Simulation summary

With r2SCAN, we obtain for CsKNiAs2 in Pmma a volume per atom of 31.1 Å³/atom.
Calculations on CsBaCl₃ in Cmcm with r2SCAN+rVV10 yield a volume per atom of 36.6 Å³/atom.
With r2SCAN, we obtain for AgSe₂ in Pnnm a volume per atom of 23.5 Å³/atom.
With r2SCAN, we obtain for Gd₂Ru₃Os in P6₃/mmc a volume per atom of 17.9 Å³/atom.